First-principles data

| Compound | Symmetry | Theory | Result | experiment |
|---|---|---|---|---|
| Co3Ni2 | R-3m, No. 166 | r2SCAN with spin–orbit coupling | magnetic anisotropy constant 0.68 MJ/m³; magnetic anisotropy energy 0.045 meV per magnetic atom; magnetic anisotropy field 1.1 T; magnetic hardness parameter 0.62; bound on the energy product 444 kJ/m³; spin magnetisation 1.49 T | Ni0.4Co0.6 (alloy, fcc, Fm-3m): saturation magnetisation = 1.4 T |
| V2CrGa | Ama2 | r2SCAN meta-GGA | magnetisation 0.11 T; spin polarisation at Fermi level -6 % | - |